DFT results

With BEEF-vdW, we obtain for the thallium indium titanium chloride Tl₂InTiCl₆ (No. 148) a largest local spin magnetic moment μ_spin of 0.892 μB.